| Formula | Symmetry | Functional | Remark | Result |
|---|---|---|---|---|
| amorphous In0.58Zn0.25Si0.17O1.46 | - | r2SCAN with HSE06's shift | a learned potential made the glass | refractive index at 633 nm 1.971 |
| Ca2ZrTiSi2O10 | P-1 | HSE06 | - | volume per atom 12.1 Å³ per atom |
| Zr3Ru2NiGa3 | P-62m | PBEsol+DMFT | - | largest long-lived d-shell local moment in the paramagnetic state 0.090 μB; largest instantaneous d-electron local moment 1.484 μB; QP mass enhancement 1.071 |
| RuIr5Ga4 | P4/mmm | r²SCAN | - | elastic shear modulus 101 GPa; tensile modulus 268 GPa; Poisson's ratio 0.33; ρ 16 g cm⁻³; bulk modulus of elasticity 260 GPa; universal anisotropic index 0.74 |
| BaSrAgZn | Amm2 | r²SCAN | - | stiffness matrix element C11 41.9 GPa; stiffness matrix element C12 20.6 GPa; stiffness matrix element C13 19.0 GPa; stiffness matrix element C22 33.5 GPa; stiffness matrix element C23 18.3 GPa; stiffness matrix element C33 23.6 GPa |
| L12 MnZn3 | - | r²SCAN | - | shortest Mn–Zn distance 2.69 Å |
| Ba8SrSb6 | R-3 | r2SCAN+rVV10 | - | calculated minimum vertical gap between the valence and conduction bands 0.79 eV; calculated Eg (with SOC) 0.39 eV |
| HfZr6Ti2 | P6/mmm | r²SCAN | - | imaginary dielectric function ε2 (interband only) at 3 eV 18; imaginary dielectric function ε2 (interband only) at 5 eV 7.2 |
| Rb2KAs | P63/mmc | HSE06 | - | ΔHf -0.33 eV/atom |
| BaMo6Se8 Chevrel phase | - | r²SCAN | - | mean atoms-in-molecules (AIM) charge on Ba 1.50 e; mean atoms-in-molecules (AIM) charge on Mo 0.85 e; mean atoms-in-molecules (AIM) charge on Se -0.83 e |
| CaRhN | P4/mmm | optB86b-vdW | - | DOS within ~0.4 eV of EF 0.482 states/eV per atom |
| Y2ZnS4 | Pnma | r²SCAN | - | stiffness matrix element C44 30.8 GPa; stiffness matrix element C55 30.4 GPa; stiffness matrix element C66 28.2 GPa |